## La2PtGa in P2_1/m, (010)-oriented surface, thickness t = 6.5 Å
SG4 results
computed band gap: 0.0 eV

## Ca2RhAgC in P4/mmm
HSE06 hybrid DFT results
computed band gap: 0.0 eV

## SrEu2V2O8 in R-3m
HSE06 hybrid DFT results
computed band gap: 1.7 eV

## UCu2P2O10 in C2/m
r2SCAN meta-GGA results
computed band gap: 1.5 eV

## SrUO2N in I4/mcm
HSE06 hybrid DFT results
computed band gap: 3.3 eV

## C10H18Cl4CoN2O2 in P-1
HSE06 hybrid DFT results
computed band gap: 4.6 eV

## RbKPdBr4 in Pmmm, at 1.5 gigapascals
GLLB-SC results
computed band gap: 2.5 eV

## Mg4BiSbAs2O12 in Amm2
r2SCAN meta-GGA results
computed band gap: 3.7 eV